Computed values

PBEsol run on tetragonal Al1 Na1 S4 Zn2 (I-42m) finished: conventional cell volume = 333.0 Å³, number of atoms in the cell = 16
r2SCAN run on La4AsS7 (P-4m2) finished: volume of the unit cell (12 atoms) = 276.3 Å³
r2SCAN+D3(BJ) run on NbSn2S6 (C2/m) finished: volume of the unit cell (18 atoms) = 400.4 Å³
HSEsol run on cubic Al4 As1 P3 (P-43m) finished: cell volume = 166.3 Å³, number of formula units Z = 1